Computed values

compound & system & method & remark & result \\
\hline
amorphous gallium-oxygen (40 at.% Ga and 60 at.% O) & point defect W(Ga), averaged over sites & HSE06 & this method missed its lab check; a learned potential made the glass; often inside a band & E_vert(+3→+2) referenced to the valence band maximum 3.80 eV; vertical charge transition level below the CBM, charge +3 to +2 -0.04 eV \\
amorphous aluminum-nitrogen (50 at.% Al and 50 at.% N) & point defect Zr(Al), averaged over sites & HSE06 & this method missed its lab check in oxides; a learned potential made the glass; only 1 of 6 sites gave a value & E_vert(0→-1) referenced to the valence band maximum 3.80 eV; vertical charge transition level below the CBM, charge 0 to -1 -0.38 eV \\
amorphous lanthanum-hafnium-oxygen (18.2 at.% La, 18.2 at.% Hf and 63.6 at.% O) & point defect C(O), averaged over sites & HSE06 & this method missed its lab check; a learned potential made the glass & E_vert(-2→-1) referenced to the valence band maximum 2.42 eV; vertical charge transition level below the CBM, charge -2 to -1 2.91 eV \\
amorphous aluminum-silicon-oxygen (25 at.% Al, 12.5 at.% Si and 62.5 at.% O) & point defect H(O), averaged over sites & HSE06 & this method missed its lab check; a learned potential made the glass; HSE06 spreads holes too much in silica; only 2 of 6 sites gave a value & E_vert(-1→0) referenced to the valence band maximum 1.22 eV; vertical charge transition level below the CBM, charge -1 to 0 4.52 eV \\
amorphous hafnium-silicon-nitrogen-oxygen (18.2 at.% Hf, 18.2 at.% Si, 18.2 at.% N and 45.5 at.% O) & point defect Al(Hf), averaged over sites & HSE06 & this method missed its lab check in oxides; a learned potential made the glass; only 3 of 6 sites gave a value & E_vert(0→-1) referenced to the valence band maximum 2.08 eV; vertical charge transition level below the CBM, charge 0 to -1 2.33 eV \\
amorphous zirconium-oxygen (33.3 at.% Zr and 66.7 at.% O) & point defect Re(Zr), averaged over sites & HSE06 & this method missed its lab check; a learned potential made the glass & E_vert(+3→+2) referenced to the valence band maximum 2.76 eV; vertical charge transition level below the CBM, charge +3 to +2 2.45 eV; E_vert(+2→+3) referenced to the valence band maximum 0.68 eV; vertical charge transition level below the CBM, charge +2 to +3 4.53 eV; E_vert(+2→+1) referenced to the valence band maximum 3.64 eV; vertical charge transition level below the CBM, charge +2 to +1 1.57 eV \\
amorphous ZrSiO4 & Hf on Zr's site, mean over sites & HSE06 & this method missed its lab check; a learned potential made the glass; only 1 of 6 sites gave a value & E_vert(0→+1) referenced to the valence band maximum -0.40 eV; vertical charge transition level below the CBM, charge 0 to +1 5.89 eV \\
amorphous Ta2O5 & Cd on Ta's site, mean over sites & HSE06 & this method missed its lab check; a learned potential made the glass; only 1 of 6 sites gave a value & E_vert(-2→-1) referenced to the valence band maximum 0.26 eV; vertical charge transition level below the CBM, charge -2 to -1 4.63 eV \\